Simulation summary

Compound	Space group	System	Method	Remark	Result
monoclinic LaAsP$_{4}$	P2$_{1}$/m, No. 11	conduction-band electrons	r²SCAN with spin–orbit coupling	The undoped crystal's own electrons and holes change the coefficient by 10 μV/K or more up to 10¹⁹ per cm³ at 600 K and up to 10²⁰ at 900 K, and the second set's often at heavier doping and lower temperature too. Those values hang on the gap, and on giving electrons and holes the same relaxation time. r2SCAN usually makes a gap too narrow. HSE06 gives these bands a gap of 0.63 eV	peak thermoelectric power factor per relaxation time at 300 K 3.2 ×10¹⁰ W/(m K² s); peak thermoelectric power factor per relaxation time at 600 K 11 ×10¹⁰ W/(m K² s); peak thermoelectric power factor per relaxation time at 900 K 20 ×10¹⁰ W/(m K² s)
trigonal TiScSbO$_{6}$	P-31c, No. 163	p-type conduction	r²SCAN with spin–orbit coupling	-	peak thermoelectric power factor per relaxation time at 300 K 26 ×10¹⁰ W/(m K² s); peak thermoelectric power factor per relaxation time at 600 K 42 ×10¹⁰ W/(m K² s); peak thermoelectric power factor per relaxation time at 900 K 45 ×10¹⁰ W/(m K² s)
Sr6CaSn(BO3)6	R-3	holes	HSE06 with spin–orbit coupling	The holes are so heavy that they may hop rather than move in bands, which the calculation assumes	peak thermoelectric power factor per relaxation time at 300 K 5.0 ×10¹⁰ W/(m K² s); peak thermoelectric power factor per relaxation time at 600 K 5.8 ×10¹⁰ W/(m K² s); peak thermoelectric power factor per relaxation time at 900 K 5.5 ×10¹⁰ W/(m K² s)
hexagonal Al$_{2}$AuCuO$_{4}$	P-6m2, No. 187	conduction-band electrons	r²SCAN with spin–orbit coupling	The undoped crystal's own electrons and holes change the coefficient by 10 μV/K or more up to 10¹⁸ per cm³ at 900 K, and the second set's often at heavier doping and lower temperature too. Those values hang on the gap, and on giving electrons and holes the same relaxation time. r2SCAN usually makes a gap too narrow. HSE06 gives these bands a gap of 2.11 eV	peak thermoelectric power factor per relaxation time at 300 K 4.7 ×10¹⁰ W/(m K² s); peak thermoelectric power factor per relaxation time at 600 K 12 ×10¹⁰ W/(m K² s); peak thermoelectric power factor per relaxation time at 900 K 18 ×10¹⁰ W/(m K² s)
trigonal cesium aluminum molybdate	P-3m1, No. 164	conduction-band electrons	HSE06 with spin–orbit coupling	-	peak thermoelectric power factor per relaxation time at 300 K 15 ×10¹⁰ W/(m K² s); peak thermoelectric power factor per relaxation time at 600 K 19 ×10¹⁰ W/(m K² s); peak thermoelectric power factor per relaxation time at 900 K 18 ×10¹⁰ W/(m K² s)
monoclinic NpNa$_{5}$O$_{6}$	C2/m, No. 12	p-type conduction	r²SCAN with spin–orbit coupling	The undoped crystal's own electrons and holes change the coefficient by 10 μV/K or more up to 10¹⁹ per cm³ at 900 K, and the second set's often at heavier doping and lower temperature too. Those values hang on the gap, and on giving electrons and holes the same relaxation time. r2SCAN usually makes a gap too narrow. HSE06 gives these bands a gap of 2.94 eV; The holes are so heavy that they may hop rather than move in bands, which the calculation assumes	peak thermoelectric power factor per relaxation time at 300 K 7.8 ×10¹⁰ W/(m K² s); peak thermoelectric power factor per relaxation time at 600 K 6.7 ×10¹⁰ W/(m K² s); peak thermoelectric power factor per relaxation time at 900 K 5.9 ×10¹⁰ W/(m K² s)
cubic ordered InAs$_{0.75}$P$_{0.25}$	P-43m, No. 215	conduction-band electrons	HSE06 with spin–orbit coupling	-	peak thermoelectric power factor per relaxation time at 300 K 0.74 ×10¹⁰ W/(m K² s); peak thermoelectric power factor per relaxation time at 600 K 2.1 ×10¹⁰ W/(m K² s); peak thermoelectric power factor per relaxation time at 900 K 3.8 ×10¹⁰ W/(m K² s)
triclinic Ag$_{5}$AsSe$_{4}$	P1, No. 1	conduction-band electrons	HSE06 with spin–orbit coupling	-	peak thermoelectric power factor per relaxation time at 300 K 12 ×10¹⁰ W/(m K² s); peak thermoelectric power factor per relaxation time at 600 K 32 ×10¹⁰ W/(m K² s); peak thermoelectric power factor per relaxation time at 900 K 49 ×10¹⁰ W/(m K² s)
tetragonal Sc$_{2}$Cu$_{2}$Sr$_{3}$O$_{5}$S$_{2}$	I4/mmm, No. 139	conduction-band electrons	HSE06 with spin–orbit coupling	-	highest power factor normalised by the relaxation time at 900 K with a Seebeck coefficient of magnitude no less than 100 microvolts per K 10 ×10¹⁰ W/(m K² s)
rock-salt yttrium nitride	Fm-3m, No. 225	p-type conduction	HSE06 with spin–orbit coupling	-	highest power factor normalised by the relaxation time at 300 K with a Seebeck coefficient of magnitude no less than 100 microvolts per K 11 ×10¹⁰ W/(m K² s); highest power factor normalised by the relaxation time at 600 K with a Seebeck coefficient of magnitude no less than 100 microvolts per K 36 ×10¹⁰ W/(m K² s)
hexagonal Ca$_{3}$RhC$_{3}$N$_{3}$	P6$_{3}$/m, No. 176	conduction-band electrons	HSE06 with spin–orbit coupling	-	peak thermoelectric power factor per relaxation time at 300 K 4.0 ×10¹⁰ W/(m K² s); peak thermoelectric power factor per relaxation time at 600 K 11 ×10¹⁰ W/(m K² s); peak thermoelectric power factor per relaxation time at 900 K 20 ×10¹⁰ W/(m K² s)
orthorhombic barium hexafluorohafnate	Cmme, No. 67	conduction-band electrons	r²SCAN with spin–orbit coupling	-	peak thermoelectric power factor per relaxation time at 300 K 6.2 ×10¹⁰ W/(m K² s); peak thermoelectric power factor per relaxation time at 600 K 10 ×10¹⁰ W/(m K² s); peak thermoelectric power factor per relaxation time at 900 K 13 ×10¹⁰ W/(m K² s)
tetragonal HgAg$_{2}$SiTe$_{4}$	I-42m, No. 121	conduction-band electrons	r²SCAN with spin–orbit coupling	The undoped crystal's own electrons and holes change the coefficient by 10 μV/K or more up to 10¹⁹ per cm³ at 600 K and up to 10¹⁹ at 900 K, and the second set's often at heavier doping and lower temperature too. Those values hang on the gap, and on giving electrons and holes the same relaxation time. r2SCAN usually makes a gap too narrow. HSE06 gives these bands a gap of 0.48 eV	highest power factor normalised by the relaxation time at 300 K with a Seebeck coefficient of magnitude no less than 100 microvolts per K 3.6 ×10¹⁰ W/(m K² s); highest power factor normalised by the relaxation time at 600 K with a Seebeck coefficient of magnitude no less than 100 microvolts per K 13 ×10¹⁰ W/(m K² s)
ZnGa2SiAs4	I-42m	electrons	HSE06 with spin–orbit coupling	-	highest power factor normalised by the relaxation time at 300 K with a Seebeck coefficient of magnitude no less than 100 microvolts per K 5.0 ×10¹⁰ W/(m K² s); highest power factor normalised by the relaxation time at 600 K with a Seebeck coefficient of magnitude no less than 100 microvolts per K 55 ×10¹⁰ W/(m K² s)
TiO(SO4)	C2/c	electrons	HSE06 with spin–orbit coupling	-	peak thermoelectric power factor per relaxation time at 300 K 19 ×10¹⁰ W/(m K² s); peak thermoelectric power factor per relaxation time at 600 K 29 ×10¹⁰ W/(m K² s); peak thermoelectric power factor per relaxation time at 900 K 30 ×10¹⁰ W/(m K² s)
tetragonal Cr$_{4}$BiAgO$_{14}$	I4, No. 79	p-type conduction	r²SCAN with spin–orbit coupling	The holes are so heavy that they may hop rather than move in bands, which the calculation assumes	peak thermoelectric power factor per relaxation time at 300 K 0.96 ×10¹⁰ W/(m K² s); peak thermoelectric power factor per relaxation time at 600 K 0.66 ×10¹⁰ W/(m K² s); peak thermoelectric power factor per relaxation time at 900 K 0.64 ×10¹⁰ W/(m K² s)
Mg3Si4O10(OH)2	P-1	electrons	r²SCAN with spin–orbit coupling	-	peak thermoelectric power factor per relaxation time at 300 K 2.9 ×10¹⁰ W/(m K² s); peak thermoelectric power factor per relaxation time at 600 K 8.2 ×10¹⁰ W/(m K² s); peak thermoelectric power factor per relaxation time at 900 K 15 ×10¹⁰ W/(m K² s)
orthorhombic CaSrSi	Pnma, No. 62	p-type conduction	r²SCAN with spin–orbit coupling	The undoped crystal's own electrons and holes change the coefficient by 10 μV/K or more up to 10¹⁸ per cm³ at 600 K and up to 10¹⁹ at 900 K, and the second set's often at heavier doping and lower temperature too. Those values, of which some even have their sign reversed, hang on the gap, and on giving electrons and holes the same relaxation time. r2SCAN usually makes a gap too narrow	peak thermoelectric power factor per relaxation time at 300 K 13 ×10¹⁰ W/(m K² s); peak thermoelectric power factor per relaxation time at 600 K 25 ×10¹⁰ W/(m K² s); peak thermoelectric power factor per relaxation time at 900 K 33 ×10¹⁰ W/(m K² s)
monoclinic Pt$_{2}$Sr$_{3}$O$_{6}$	C2/c, No. 15	conduction-band electrons	r²SCAN with spin–orbit coupling	The electrons are so heavy that they may hop rather than move in bands, which the calculation assumes	peak thermoelectric power factor per relaxation time at 300 K 12 ×10¹⁰ W/(m K² s); peak thermoelectric power factor per relaxation time at 600 K 14 ×10¹⁰ W/(m K² s); peak thermoelectric power factor per relaxation time at 900 K 14 ×10¹⁰ W/(m K² s)
tetragonal BeZn$_{4}$S$_{5}$	I-4m2, No. 119	p-type conduction	HSE06 with spin–orbit coupling	-	peak thermoelectric power factor per relaxation time at 300 K 9.4 ×10¹⁰ W/(m K² s); peak thermoelectric power factor per relaxation time at 600 K 23 ×10¹⁰ W/(m K² s); peak thermoelectric power factor per relaxation time at 900 K 45 ×10¹⁰ W/(m K² s)
rhombohedral ordered In$_{0.5}$Al$_{0.5}$O	R-3m, No. 166	conduction-band electrons	HSE06 with spin–orbit coupling	-	peak thermoelectric power factor per relaxation time at 300 K 29 ×10¹⁰ W/(m K² s); peak thermoelectric power factor per relaxation time at 600 K 70 ×10¹⁰ W/(m K² s); peak thermoelectric power factor per relaxation time at 900 K 130 ×10¹⁰ W/(m K² s)
SrSn(PO4)2	C2/c	electrons	HSE06 with spin–orbit coupling	-	peak thermoelectric power factor per relaxation time at 300 K 3.3 ×10¹⁰ W/(m K² s); peak thermoelectric power factor per relaxation time at 600 K 8.7 ×10¹⁰ W/(m K² s); peak thermoelectric power factor per relaxation time at 900 K 15 ×10¹⁰ W/(m K² s)
pyrargyrite (silver thioantimonite)	-	p-type conduction	HSE06 with spin–orbit coupling	-	peak thermoelectric power factor per relaxation time at 300 K 3.0 ×10¹⁰ W/(m K² s); peak thermoelectric power factor per relaxation time at 600 K 8.2 ×10¹⁰ W/(m K² s); peak thermoelectric power factor per relaxation time at 900 K 14 ×10¹⁰ W/(m K² s)
trigonal Cd$_{2}$SrP$_{2}$	P-3m1, No. 164	p-type conduction	r²SCAN with spin–orbit coupling	-	highest power factor normalised by the relaxation time at 300 K with a Seebeck coefficient of magnitude no less than 100 microvolts per K 9.8 ×10¹⁰ W/(m K² s)